Computed values

HSE06 predicts that Mn4Cu3GdO12 (Im-3) has a computed band gap of 0.0 eV.
r2SCAN+rVV10 gives SrN2H6Br2 (C2/m) a mean Bader charge (Sr) of 1.61 e, a mean Bader charge (N) of -1.22 e, a mean Bader charge (H) of 0.40 e and a mean Bader charge (Br) of -0.79 e.
r2SCAN gives the 119Sn nuclear gamma resonance (NGR) spectrum of Sn2CdLi4S7 (Cc) a mean isomer shift against CaSnO3 or SnO2 of 1.30 mm/s.
r2SCAN+rVV10 predicts that a (210) slab of Cd4MgS5 (I-4) (top layer Cd4MgS5, then Cd4MgS5) has an outer atoms move out from slab middle (S) of 0.15 Å, an outer atoms move out from slab middle (Cd) of -0.44 Å and an outer atoms move out from slab middle (Mg) of -0.37 Å.